First-principles data

Hf7Co2As2 (hafnium cobalt arsenide) [No. 44] by r²SCAN -> spectral reflectance R(λ) at 450 nm 48 %, spectral reflectance R(λ) at 550 nm 49 %, spectral reflectance R(λ) at 633 nm 48 %, spectral reflectance R(λ) at 650 nm 48 %
Sr-In-Sn compound SrInSn2 [No. 123] by r²SCAN -> formation energy from the elements -0.34 eV per atom
Ca5Se4S [Immm] by r²SCAN -> magnetization M 0.00 μ_B/atom
Ta9VO25 [I-4] by r²SCAN -> largest squared electromechanical coupling factor for thickness-shear vibration 0.1 %, largest thin-film piezoelectric coefficient e31,f 0.25 C/m², maximum thin-film energy harvesting figure of merit 0.1 GPa
Ge2Sb2S5 [P-3m1], holes by HSE06 + spin-orbit coupling -> thermoelectric power (TEP) at 900 K with doping of 1e+18 per cubic centimetre -63 μV/K, thermoelectric power (TEP) at 900 K with doping of 1e+19 per cubic centimetre -59 μV/K, thermoelectric power (TEP) at 900 K with doping of 1e+21 per cubic centimetre 54 μV/K
NbP2 (niobium phosphide) [No. 12] by r2SCAN + spin-orbit coupling (remark: The undoped crystal's own electrons and holes change the coefficient by 10 μV/K or more up to 10²⁰ per cm³ at 300 K, up to 10²¹ at 600 K and up to 10²¹ at 900 K, and the second set's often at heavier doping and lower temperature too. Those values, of which some even have their sign reversed, hang on the overlap, and on giving electrons and holes the same relaxation time. r2SCAN can close a real gap. HSE06 gives these bands no gap) -> Seebeck coefficient α (undoped, direction of maximum σ, T = 300 K) -2 μV/K, Seebeck coefficient α (undoped, direction of maximum σ, T = 600 K) -24 μV/K, Seebeck coefficient α (undoped, direction of maximum σ, T = 900 K) -42 μV/K, undoped Seebeck coefficient along the second-best conducting direction at room temperature 63 μV/K, undoped Seebeck coefficient along the second-best conducting direction at 600 K 53 μV/K, undoped Seebeck coefficient along the second-best conducting direction at 900 K 29 μV/K
MnH2P2O7 [No. 15], at 300 kelvin by r2SCAN+U -> phonon thermal conductivity in the a direction inside one 100 nm grain 2.6 W m⁻¹ K⁻¹, κL along b in a single 100 nm grain 2.3 W m⁻¹ K⁻¹, c-axis lattice thermal conductivity of a single 100 nm grain 2.0 W m⁻¹ K⁻¹
SrLa2Ru [R3m] by r²SCAN -> volume per atom 38.1 Å3/atom
Ca2ScNbO6 [C2/m] by r²SCAN -> average atomic basin volume of calcium from Bader analysis 12.0 Å^3, average atomic basin volume of scandium from Bader analysis 8.1 Å^3, average atomic basin volume of niobium from Bader analysis 8.7 Å^3, average atomic basin volume of oxygen from Bader analysis 13.7 Å^3
LaAu2Ge2 (lanthanum gold germanide) [No. 139] by HSE06 -> DOS within ~0.2 eV of EF 0.207 states/eV per atom
Zr9Mo4O3 (zirconium molybdenum oxide) [No. 194], at 300 kelvin by r²SCAN (remark: metallic, and in good metals electrons carry most of the heat; the lattice part leaves out scattering by electrons, so may be too high) -> a-axis phonon thermal conductivity κph 8.8 W m⁻¹ K⁻¹, lattice thermal conductivity κl in the b direction 8.8 W m⁻¹ K⁻¹, lattice thermal conductivity κl in the c direction 12 W m⁻¹ K⁻¹
Ca2YW2O8(AsO4) [No. 88], (103)-oriented surface, Ca2YO2 termination above O, from the bulk band edges by r²SCAN -> surface IP 6.37 eV